{"formula": "Cd2Mn2O7", "sg": "P-1", "xc": "r2SCAN+U", "E_hull [meV/atom]": 164, "density [g/cm³]": 5.42}
{"formula": "Pb7SBr12", "sg": "#148", "xc": "r2SCAN+rVV10", "E_hull [meV/atom]": 61, "cohesion energy [eV atom⁻¹]": 3.09, "density [g/cm³]": 5.66, "E_form (SOC) [eV atom⁻¹]": -0.861}
{"formula": "Ta9O21(AsO4)", "sg": "#82", "xc": "DFT-r2SCAN", "E_hull [meV/atom]": 0.0, "cohesion energy [eV atom⁻¹]": 7.09, "density [g/cm³]": 7.41, "E_form (SOC) [eV atom⁻¹]": -2.929}
{"formula": "HgHfGeO5", "sg": "C2/c", "xc": "DFT-r2SCAN", "E_hull [meV/atom]": 48, "cohesion energy [eV atom⁻¹]": 5.29, "density [g/cm³]": 7.73, "E_form (SOC) [eV atom⁻¹]": -2.169}